crystal	symmetry	functional	remark	magnetic moment per formula unit [μB]
BaI4	P21/c	r2SCAN+rVV10	-	0.00
Y2NiIr6	R-3m	r2SCAN	-	0.00
B20 AuBe	-	r2SCAN	-	0.00
Co4FePd	Cm	r2SCAN	another spin order may be lower	10.45
Cs2Li6HfTe6	R-3	r2SCAN+rVV10	-	0.00
MnMo3Nb4	P4/mmm	r2SCAN	-	0.00
BaCdSe4Si	Fdd2	r2SCAN+rVV10	-	0.00
C2N2S	Cm	r2SCAN+D4	-	0.00
C15 Ir2Nd	-	HSE06	other calculations of this phase find no net moment	3.15
Fe5Ni4	I4/mmm	r2SCAN	-	17.02
GeInSb	Pmn21	r2SCAN+rVV10	-	0.00
Al5GaMn4	C2/m	optPBE-vdW	-	8.84
MnCo	Pm-3m	r2SCAN+rVV10	-	4.0
As7Hf5Ni9	Amm2	PBE	-	0.00
Co2Fe	P-6m2	PBEsol	doubtful: the run may have ended in a false, metastable or unconverged electronic or spin state; another spin order may be lower	4.37
NaAg3O4	C2/m	r2SCAN	-	0.00
Ti5Co4Pt	P4/mmm	optB86b-vdW	other calculations of this phase find no net moment	1.09
Cu2Li19Si8Zn3	P-6m2	r2SCAN	-	0.00
Fe2Ge10V8Y9	Immm	PBE	-	0.41
AgGeF3	Pa-3	r2SCAN	-	0.00
Ba7Ca2Mn5O20	R-3m	r2SCAN+U	-	0.00
Cs5Pd7Sc5Te19	P3m1	r2SCAN+rVV10	-	0.00
D03 Fe3Ga	-	r2SCAN+SOC	-	7.69
Hg5O2	P-1	rev-vdW-DF2	-	0.00